Simulation summary

When Cs2CdBr4 (Pnma) is calculated with r2SCAN+rVV10, the vibrational contribution to the entropy at 50 K is 119.0 J/(mol K), the vibrational contribution to the entropy at 100 K is 214.9 J/(mol K), the vibrational contribution to the entropy at 200 K is 327.6 J/(mol K), the vibrational contribution to the entropy at 298 K is 395.5 J/(mol K), the vibrational contribution to the entropy at 600 K is 516.6 J/(mol K) and the vibrational contribution to the entropy at 1000 K is 605.5 J/(mol K).